First-principles data

Experimentally, InN (wurtzite, P63mc) has a formation enthalpy of -17.6 kJ/mol (298 K). At the HSE06 level, cubic InN shows an E<sub>form</sub> of 0.08 eV atom⁻¹.